Calculated properties

At the r2SCAN+rVV10 level, the (10-1) surface of C18H20Cu2I2N2O4S2 (P-1) (terminated by OH (out of O2H), with O (out of O2H) and H beneath) shows a calculated forbidden gap width at the crystal surface of 0.29 eV.